First-principles data

Within DFT-r2SCAN, Ag₃S₄V (space group C2/c) is found to have a shortest V–S distance of 2.13 Å and a shortest Ag–S distance of 2.42 Å.
Nb₂TaTe₈W (space group Imm2) was studied in r2SCAN+rVV10, where its mean Bader basin volume V_Bader of Ta equals 15.9 Å3, its mean Bader basin volume V_Bader of Nb equals 15.8 Å3, its mean Bader basin volume V_Bader of W equals 17.6 Å3 and its mean Bader basin volume V_Bader of Te equals 32.4 Å3.